{"compound": "monoclinic CoSb2", "space_group": "P2_1/c, No. 14", "system": "temperature: 300", "method": "Boltzmann equation in PET-MAD, on a structure that the potential relaxed and DFT didn't", "coherence fraction κ_C/κ_L at 300 K (MLIP, BTE) [%]": 0.93, "fractional four-phonon scattering rate Γ_4/Γ_tot of heat-carrying phonons at 300 K from the Boltzmann transport equation (BTE) using an ML interatomic potential [%]": 3.3, "phonon mean free path at 50% cumulative lattice thermal conductivity at 300 K (BTE, machine-learning potential) [nm]": 97.3, "phonon thermal conductivity along a at 300 K from the BTE with MLIP force constants [W/m-K]": 13.34, "κ_lat along the b axis at 300 K from the phonon Boltzmann equation with a machine-learned potential [W/m-K]": 14.35, "κ_ph ∥ c (300 K, BTE, ML potential) [W/m-K]": 14.12}
{"compound": "monoclinic As4Ga3GeKLa2O2", "space_group": "P2_1/m, No. 11", "system": "temperature: 300", "method": "Boltzmann equation in PET-MAD, on a structure that the potential relaxed and DFT didn't", "coherence fraction κ_C/κ_L at 300 K (MLIP, BTE) [%]": 5.19, "fractional four-phonon scattering rate Γ_4/Γ_tot of heat-carrying phonons at 300 K from the Boltzmann transport equation (BTE) using an ML interatomic potential [%]": 7.2, "phonon mean free path at 50% cumulative lattice thermal conductivity at 300 K (BTE, machine-learning potential) [nm]": 26.0, "phonon thermal conductivity along a at 300 K from the BTE with MLIP force constants [W/m-K]": 5.87, "κ_lat along the b axis at 300 K from the phonon Boltzmann equation with a machine-learned potential [W/m-K]": 6.66, "κ_ph ∥ c (300 K, BTE, ML potential) [W/m-K]": 2.20}
{"compound": "Zn3GeP2Se2", "space_group": "P-4m2", "system": "temperature: 300", "method": "Boltzmann equation in PET-MAD, on a structure that the potential relaxed and DFT didn't", "coherence fraction κ_C/κ_L at 300 K (MLIP, BTE) [%]": 0.52, "fractional four-phonon scattering rate Γ_4/Γ_tot of heat-carrying phonons at 300 K from the Boltzmann transport equation (BTE) using an ML interatomic potential [%]": 10.7, "phonon mean free path at 50% cumulative lattice thermal conductivity at 300 K (BTE, machine-learning potential) [nm]": 246.1, "phonon thermal conductivity along a at 300 K from the BTE with MLIP force constants [W/m-K]": 21.15, "κ_lat along the b axis at 300 K from the phonon Boltzmann equation with a machine-learned potential [W/m-K]": 21.15, "κ_ph ∥ c (300 K, BTE, ML potential) [W/m-K]": 14.58}